{"formula": "AlPdHf", "sg": "#190", "xc": "r2SCAN meta-GGA", "average energy of the filled Pd d states [eV]": -4.26}